DFT results

PBE+D3(BJ) predicts that CuAu-ordered AlGaAs2 (P-4m2) has a volume of the unit cell of 91.43 Å³ and a number of atoms in the cell of 4.

GGA-PBEsol gives BaLa₃Mg₁₀Si₆ (I4mm, no. 107) a volume of the unit cell of 913.9 Å³ and a number of atoms in the cell of 40.

r²SCAN predicts that Li₂GeS₃ (C2/m, no. 12) has a volume of the unit cell of 397.0 Å³ and a number of atoms in the cell of 24.

HSE gives Cs₂SrS₂O₈ (R3̄m, no. 166) a volume of the unit cell (hexagonal axes) of 665.0 Å³ and a number of atoms in the cell of 39.

GFN1-xTB (tight binding) gives B₂AsN (P4̄m2, no. 115) a volume of the unit cell of 38.25 Å³ and a number of formula units Z of 1.

r²SCAN+rVV10 predicts that Cu2Al2Se3S (C2) has a volume of the unit cell of 328.2 Å³, a number of atoms in the cell of 16 and a volume per atom of 20.51 Å³.

r²SCAN predicts that Cs₃InP₂ (Ibam, no. 72) has a volume of the unit cell of 920.7 Å³, a number of atoms in the cell of 24 and a volume per atom of 38.36 Å³.

r²SCAN+rVV10 predicts that La₃NiAu₃ (R3̄, no. 148) has a volume of the unit cell (hexagonal axes) of 1011 Å³ and a number of atoms in the cell of 42.

DFT-LDA predicts that YScIn₂N₄ (P4/mmm, no. 123) has a volume of the unit cell of 100.8 Å³ and a number of formula units Z of 1.

SevenNet-0 (machine-learned potential) gives α-TiO (C2/m, no. 12) a volume of the unit cell of 216.0 Å³ and a number of atoms in the cell of 20.

r²SCAN+U predicts that SrMnGeO₅ (C2/c, no. 15) has a volume of the unit cell (Z = 4) of 386.6 Å³.

r²SCAN+rVV10 gives Sn₂Te₂Se (Pnma, no. 62) a volume of the unit cell (20 atoms) of 607.8 Å³.